[r2SCAN+rVV10] BaBeBr4 (space group Pnna, no. 52): quadrupole coupling size (Be) = 0.069 MHz, highest NQR line (Be) = 0.036 MHz
[HSE06] Cu2MoBr6 (space group C2/m, no. 12): calculated band gap = 0.19 eV
[HSE06] yttrium aluminium monoclinic (Y4Al2O9), interstitial O (O_i): transition level above valence band (+1/0) = 0.92 eV, transition level below conduction band (+1/0) = 5.20 eV, transition level above valence band (0/-2) = 2.61 eV, transition level below conduction band (0/-2) = 3.52 eV
[HSE06] K6GaAs3 (space group P2_1/m, no. 11): calculated least direct gap = 1.09 eV, calculated band gap with spin-orbit coupling = 0.99 eV
[r2SCAN] InAlO3 (space group P6_3/mmc, no. 194): rms displacement along one axis at 298 K (In) = 0.063 Å, rms displacement along one axis at 298 K (Al) = 0.058 Å, rms displacement along one axis at 298 K (O) = 0.067 Å
[MS1] Al6P5As (space group C222, no. 21) (remark: doubtful: it includes the strain energy of another functional's geometry): formation energy = -0.75 eV/atom
[r2SCAN+rVV10] CsAs2Se4 (space group P-1, no. 2): energy above hull = 6 meV/atom, cohesive energy = 3.01 eV/atom, density = 4.93 g/cm³
[HSE06] melt-quenched amorphous lanthanum-hafnium-oxygen (18.2 at.% La, 18.2 at.% Hf and 63.6 at.% O), interstitial O (O_i), ⟨…⟩ over sites (remark: this method failed its lab check; a learned potential made the glass): effective correlation energy U (charge 0) = 1.48 eV, effective correlation energy U (charge -1) = -0.94 eV